Calculated properties

## Cr1 N4 Sr1 Zr2 in Cmcm
r2SCAN results
product of resistivity and electron mean free path along the least favourable axis: 87.7 ×10⁻¹⁶ Ω m²

## Br1 Cl1 K6 O2 in Cmmm
r²SCAN+rVV10 results
theoretical direct gap E_g^dir: 1.42 eV

## HfN1−xCx (x = 0.267) in Fm-3m, substitutionally disordered alloy
r2SCAN results
average volume per atom: 11.8 Å³/atom

## PrCoAl4 in Pmma
r2SCAN results
nearest-neighbour Co–Al distance: 2.29 Å
nearest-neighbour Pr–Co distance: 3.00 Å